DFT results

CsRbZnTe (cesium rubidium zinc telluride) (No. 119) by r²SCAN (remark: doubtful: two programs disagree under PBEsol) → volume 42.7 Å³/atom
P312 SrGeTeO6(0001) on P63/mmc WSe2(0001) by r2SCAN+rVV10 with HSE06 band edges → valence offset (film less substrate) -0.162 eV, conduction offset (film less substrate) 3.67 eV
Pt-Ni-Cu compound PtNiCu₃ (No. 44) by MACE-MPA-0 (machine-learned potential) → volume 12.6 Å³/atom
β-arsenic(III) telluride, Te 3d5/2 core-level photoemission by HSE → binding energy from the valence band top 569.29 eV
stannous sulfide (No. 139) by GGA-PBEsol → formation energy -0.43 eV/atom; vs measured: SnS (Pnma): formation enthalpy -100 kJ/mol (298 K)
γ-calcium orthosilicate, Oᵢ by r2SCAN with HSE06 band edges → unpaired electrons (charge +1) 1, unpaired electrons (charge 0) 0.00, unpaired electrons (charge -1) 1, unpaired electrons (charge -2) 0.00
Ca6In2NF (Fm-3m) by r²SCAN → interband ε2 (3 eV) 13, interband ε2 (5 eV) 5.3
EuGdCuS₃ (europium gadolinium copper sulfide) (No. 63) by r²SCAN → quadrupole coupling size (Gd) 98.4 MHz, highest NQR line (Gd) 51.7 MHz, field gradient Vzz (Cu) 1.10 ×10²¹ V/m², field gradient's asymmetry (Cu) 0.93, quadrupole coupling size (Cu) 5.85 MHz, highest NQR line (Cu) 3.32 MHz
double perovskite Ba₂CoWO₆ by r2SCAN+U → mean phonon frequency (Ba) 111 cm-1, mean phonon frequency (Co) 192 cm-1, mean phonon frequency (W) 196 cm-1, mean phonon frequency (O) 407 cm-1
amorphous AlN, C_N, averaged over sites by HSE (remark: this method missed its lab check in oxides; a learned potential made the glass; only 2 of 6 sites gave a value) → vertical level above valence band (charge 0 to +1) 0.10 eV, vertical level below conduction band (charge 0 to +1) 3.41 eV
Zn₃In₂F₈ (zinc indium fluoride) (No. 12) by r2SCAN+U, scaled to measurement → energy of Mn²⁺'s emission from r2SCAN+U 1.98 eV
Y-Rh-Cu compound Y₃Rh₂Cu (No. 123) by r²SCAN → formation energy -0.66 eV/atom
Ga2AlB3 (P-3) by r²SCAN → density 4.64 g/cm³, energy above competing phases 101 meV/atom, cohesive energy 4.58 eV/atom, states at Fermi level 0.21 per eV per atom
Sr-Ag-Au compound SrAg₂Au₃ (No. 191) by r²SCAN → field gradient Vzz (Sr) 3.05 ×10²¹ V/m², field gradient's asymmetry (Sr) 0.00, quadrupole coupling size (Sr) 22.5 MHz, highest NQR line (Sr) 3.75 MHz, field gradient Vzz (Ag) -11.4 ×10²¹ V/m², field gradient's asymmetry (Ag) 0.00
BaMn(AsO₄)₂ (No. 12) by r2SCAN+U shifted to the HSE06 gap → refractive index at long wavelengths 1.93, electronic permittivity 3.71, refractive index at 589 nm 1.99, birefringence at long wavelengths 0.040, birefringence at 589 nm 0.046, Abbe number 20
BaCu2BS4 (I-42m) by r²SCAN → nearest neighbours (B–S) 1.93 Å, nearest neighbours (Cu–S) 2.41 Å, nearest neighbours (Ba–S) 3.01 Å